Calculated properties

Q: What does HSE06 give for VFe4AlSi2 (0001) (space group R-3m) (outermost layer Al, subsurface Fe, from the bulk band edges)?
A: The E_vac − E_CBM is 3.3 eV.